- Zr2TiNi3PdAs4 (Pm, no. 6): r2SCAN volume of the conventional unit cell (11 atoms) 176.1 Å³
- Ba4LiZn (P4/mmm, no. 123): PET-OMat-S (machine-learned potential) volume of the conventional unit cell 277.7 Å³, number of formula units Z 1